DFT results

La₈BiSb₅ (I-4), Mössbauer signal from 121Sb nuclei by r2SCAN+rVV10 → ⟨δ⟩ relative to InSb 1.29 mm/s
ordered BiSbTe₁.₅Se₁.₅ (R3m), Mössbauer signal from 121Sb nuclei by r2SCAN+rVV10 → ⟨δ⟩ relative to InSb -6.63 mm/s
Hf₂SnSb₃ (P-4m2), Mössbauer signal from 121Sb nuclei by DFT (r2SCAN) → ⟨δ⟩ relative to InSb 0.45 mm/s
Ba2Pt4Sb3As (P-4m2), 121Sb Mössbauer spectrum by DFT (r2SCAN) → ⟨δ⟩ relative to InSb 0.77 mm/s
Ni₃AgSb₈ (R-3), Mössbauer signal from 121Sb nuclei by DFT (r2SCAN) → ⟨δ⟩ relative to InSb -1.30 mm/s